DFT results

## Ga2ZnGeO6 [#146], temperature: 300, bands: hse06, carriers: electrons, doping: 19
AMSET (r2SCAN's bands fitted to HSE06's, with spin-orbit coupling) results
Seebeck coefficient with 10¹⁹ electrons per cm³ at 300 K by AMSET: -109 μV/K
peak power factor with electrons at 300 K by AMSET: 3.7 μW/(cm K²)
peak power factor with electrons at 300 K by AMSET along the best axis: 3.8 μW/(cm K²)
ratio of the best axis's peak power factor with electrons at 300 K by AMSET to the worst axis's at that doping: 1.0
peak figure of merit with electrons at 300 K for an assumed lattice: 0.11

## In6Cd4Sb12Te [#217], temperature: 300, bands: hse06, carriers: electrons, doping: 19
AMSET without the carriers' screening of phonons (r2SCAN's bands fitted to HSE06's, with spin-orbit coupling) results
Seebeck coefficient with 10¹⁹ electrons per cm³ at 300 K by AMSET: -351 μV/K
peak power factor with electrons at 300 K by AMSET: 21.0 μW/(cm K²)
peak power factor with electrons at 300 K by AMSET along the best axis: 21.0 μW/(cm K²)
ratio of the best axis's peak power factor with electrons at 300 K by AMSET to the worst axis's at that doping: 1.0
peak figure of merit with electrons at 300 K for an assumed lattice: 0.49